First-principles data

TaCrN2 [P4/mmm, no. 123] by HSE06 (remark: another spin order may be lower) -> magnetic moment 2.75 μB per formula unit